Crystal & Symmetry & Functional & Remark & Result \\
\hline
Au5Ge2As3 & P21 & r²SCAN+rVV10 & - & volume of the unit cell (40 atoms) 822.4 Å³ \\
trigonal Se & P3221 & PBE & - & volume of the unit cell (3 atoms) 89.64 Å³ \\
orthorhombic TaNb7 & Immm & PET-MAD-S 1.6 (machine-learned potential) & - & volume of the conventional unit cell 291.7 Å³; number of formula units Z 2 \\
cubic MoMnIrGe & F-43m & r²SCAN & doubtful & unit-cell volume (Z = 4) 224.7 Å³ \\
TaF3 & Pm-3m & r²SCAN+rVV10 & - & cell volume V 70.04 Å³; number of atoms in the cell 4 \\
CrB & Cmcm & r²SCAN & - & unit cell volume (8 atoms) 66.16 Å³; volume per atom 8.270 Å³ \\
triclinic Na4MoSe5 & P-1 & r²SCAN & - & unit cell volume (Z = 2) 494.0 Å³ \\
Ca2Ga3Al & Cm & r²SCAN+D3(BJ) & - & volume of the conventional unit cell 250.0 Å³; number of formula units Z 2 \\
BaSn3 & P63/mmc & PBEsol & - & cell volume V 243.3 Å³; number of formula units Z 2; volume per atom 30.41 Å³ \\
rhombohedral CsVCl6 & R-3 & BEEF-vdW & - & volume of the conventional unit cell (hexagonal axes) 745.7 Å³; number of formula units Z 3 \\
tetragonal CdCoOS & P4/nmm & BLYP & - & unit cell volume 137.0 Å³; number of formula units Z 2; volume per atom 17.12 Å³ \\
orthorhombic RbAgO2 & Cmcm & HSE06 & - & conventional cell volume (Z = 4) 346.2 Å³ \\